Computed values

Compound; Space group; Theory; Hole Frohlich coupling; Hole polaron binding [meV]; Hole polaron mass [m_e]; Mean longitudinal polar phonon [meV]
Sr3CaSe4; P4/mmm; r2SCAN+rVV10 and r2SCAN; 2.16; 59; 1.1; 27